DFT results

TlTaF6 (space group R-3) by DFT (r2SCAN) → static dielectric constant 12.9
cubic K2SiF6 (space group Fm-3m) by DFT (r2SCAN) → static dielectric constant 5.0
Cu2Al2Se3S (space group C2) by DFT (r2SCAN) → static dielectric constant 8.7
Pb2SnF6 (lead tin fluoride) (space group Pnma) by r2SCAN+rVV10 → static dielectric constant 32.2
Sc3Al2InN6 (scandium aluminum indium nitride) (space group P31m) by DFT (PBEsol) → static dielectric constant 12.7
KTlO (space group C2/m) by r2SCAN+rVV10 → static dielectric constant 9.3
Pb2PaO4Cl (space group P4/mmm) by DFT (r2SCAN) → static dielectric constant 29.4
Rb2SbF5 (space group Cmcm) by DFT (r2SCAN) → static dielectric constant 6.9
VCoSi (vanadium cobalt silicide) (space group F-43m), +3% biaxial strain parallel to (001), zero out-of-plane strain by DFT (r2SCAN) (remark: doubtful) → static dielectric constant 42.7
LiTcO4 (lithium technetium oxide) (space group Fd-3m) by DFT (PBEsol) → static dielectric constant 6.6
ordered Sn0.75Si0.25C (space group P-43m), (001) in-plane biaxial strain of -1.2% by DFT (PBE) → static dielectric constant 13.4
ordered Sc0.5Ga0.5N (space group P3m1), (11-20) in-plane biaxial strain of +1.5% by DFT (PBEsol) → static dielectric constant 13.2
Th2N2S (space group I4/mmm) by DFT (PBEsol) → static dielectric constant 80.5
CaZn2P2 (calcium zinc phosphide) (space group P-3m1) by DFT (PBEsol) (remark: doubtful) → static dielectric constant 19.1
K4HgAs2 (potassium mercury arsenide) (space group R-3m) by r2SCAN+rVV10 → static dielectric constant 7.7
CsTlBi2S4 (cesium thallium bismuth sulfide) (space group Pm) by r2SCAN+rVV10 → static dielectric constant 44.6
RbTl2Cr3O12 (rubidium thallium chromium oxide) (space group C2/m) by r2SCAN+rVV10 → static dielectric constant 9.9
Cs2InF5 (cesium indium fluoride) (space group P4/mmm) by DFT (r2SCAN) → static dielectric constant 6.6
ordered Mg0.5Zn0.5O (space group Cm), (001) in-plane biaxial strain of -0.75% by DFT (PBEsol) → static dielectric constant 7.5
TlCa2AsTe4 (space group Cm) by DFT (r2SCAN) → static dielectric constant 37.0
PbAcO2Cl (space group Cmcm) by DFT (r2SCAN) → static dielectric constant 17.3
NaCl-type LiBr by PBE+D3(BJ) → static dielectric constant 12.0 [expt.: static permittivity 13.2 (NaCl type, infrared reflectivity oscillator fit)]
smithsonite (ZnCO3) (space group R-3c), at a pressure of 20 GPa by DFT (PBEsol) → static dielectric constant 9.0 [expt.: ZnCO3 (smithsonite, R-3c) at ambient pressure: static permittivity 9.5]
Na3CuSn2S6 (space group P63) by DFT (r2SCAN) → static dielectric constant 13.5
LiGaO2 (lithium gallium oxide) (space group Pna21) by DFT (PBEsol) → static dielectric constant 7.0 [expt.: static permittivity 8.5 (for longitudinal-wave transducer element)]
ordered Mg0.5Hg0.5S (space group P-4m2) by DFT (PBEsol) (remark: doubtful) → static dielectric constant 12.1
BaHF (space group F-43m) by DFT (PBEsol) → static dielectric constant 9.1
RbPdPS4 (space group I4/mcm) by r2SCAN+rVV10 → static dielectric constant 5.7
NiAs-type BaO, (0001) in-plane biaxial strain of -0.5% by DFT (r2SCAN) → static dielectric constant 22.7 [expt.: unstrained BaO (Fm-3m): static permittivity 34 (at 248 and 333 K, 600 MHz)]
Ba4OI6 (space group P63mc) by r2SCAN+rVV10 → static dielectric constant 8.4
Al3As2Sb (space group Imm2) by DFT (PBEsol) (remark: doubtful) → static dielectric constant 12.4
YSbSiO6 (space group P312) by DFT (r2SCAN) → static dielectric constant 12.2